crystal; space group; theory; result
alpha-AlAsO₄; -; PET-OMat-S (machine-learned potential); "cell volume (18 atoms) 262.6 Å³; volume per atom 14.59 Å³"
cubic perovskite SrCoO3; Pm-3m; r2SCAN+U; "cell volume (Z = 1) 56.10 Å³; volume per atom 11.22 Å³"
Hg₄S₃Se; No. 160; PET-OMAD-S (machine-learned potential); "cell volume (hexagonal axes) 627.9 Å³; number of formula units Z 3; volume per atom 26.16 Å³"
zabuyelite (Li₂CO₃); -; DFT-r2SCAN; "cell volume 231.1 Å³; number of atoms in the cell 24"
Cs₂Sr(TeO₃)₂; No. 166; r2SCAN+rVV10; cell volume (hexagonal axes, Z = 3) 711.5 Å³
Ba₂MgCoCr₂F₁₄; No. 15; r2SCAN+U; cell volume (Z = 4) 1036 Å³
BiSbO₃; No. 33; DFT-PBEsol; cell volume (20 atoms) 342.7 Å³
corundum-type Ti₂O₃; -; GFN1-xTB (tight binding); "cell volume (hexagonal axes) 284.6 Å³; number of formula units Z 6"